DFT results

Compound  Space group  Method  Superconducting temperature at other mu star (0.10) [K]  Superconducting temperature at other mu star (0.16) [K]
HfAsS  No. 71  r²SCAN  0.00  0.00
BaSn  No. 63  PBEsol + SOC  0.00  0.00